Calculated properties

Compound, Space group, Theory, max. polar LO freq. [cm⁻¹]
rhombohedral Ga1 Se1 Si1, R-3m, r²SCAN and r²SCAN+rVV10, 346
trigonal Ba1 O8 V2 Zn2, P-3, DFT (r2SCAN), 1053
monoclinic Ba1 Na1 O7 Sc1 Si2, P21/m, DFT (r2SCAN), 1103
BaMoO4, I41/amd, DFT (r2SCAN), 926
pyrochlore Mn2Sc2O7, -, PBEsol+U, 727
tetragonal Mg3 N1 P1, P4/mbm, DFT (r2SCAN), 652
Bi3InTe6, R3m, r²SCAN and r²SCAN+rVV10, 155
B, Pnnm, DFT (r2SCAN), 1103
åkermanite-type Sr2CoSi2O7, -, r²SCAN+U and HSE06, 1070
orthorhombic potassium oxopentachloromolybdate(V) (K2MoOCl5), Pnma, r²SCAN+U+rVV10 and HSE06, 1021
monoclinic copper(I) sulfate (Cu2SO4), C2/c, DFT (r2SCAN), 1145
perovskite terbium scandate, -, DFT (r2SCAN), 693
orthorhombic N3 Sc2 Y1, Immm, DFT (r2SCAN), 631
monoclinic In3 Sc2 Se6 Y1, C2/m, r²SCAN and r²SCAN+rVV10, 277
monoclinic Ca1 F5 Sb1, Cc, DFT (r2SCAN), 557
MnFeO(BO3), Pnma, r²SCAN+U and HSE06, 1401
Sr3La4O9, R3, DFT (r2SCAN), 598
K2Cd(SeO3)2, R-3m, DFT (r2SCAN), 822
tetragonal Bi1 Ga1 Pt2 Zr2, I-42d, DFT (r2SCAN), 232
triclinic O4 Rb4 Sn1, P-1, DFT (r2SCAN), 647
tetragonal rubidium lanthanum tantalate (RbLaTa2O7), P4/mmm, DFT (r2SCAN), 923
trigonal Ba1 Ge1 O6 Ru1, P312, r²SCAN and HSE06, 718
monoclinic Ag1 As1 F6 Se3, C2/m, r²SCAN and r²SCAN+rVV10, 716
SrAl2S4, Fddd, DFT (r2SCAN), 526
tetragonal silver lanthanum molybdate (LaAgMo2O8), I-4, DFT (r2SCAN), 896
YMgAlS4, Imma, DFT (r2SCAN), 457
Na2TiO3, C2/c, DFT (r2SCAN), 859
orthorhombic F4 Mn1 V1, Cmmm, r²SCAN+U and HSE06, 532
monoclinic C6H15NO8, P21, r²SCAN and r²SCAN+rVV10, 3433
MgZn7O8, P3m1, DFT (r2SCAN), 604
monoclinic Cu1 O2 Rb3, P21/c, DFT (r2SCAN), 658
orthorhombic O7 Sr1 V3, Pmmn, PBEsol+U, 1048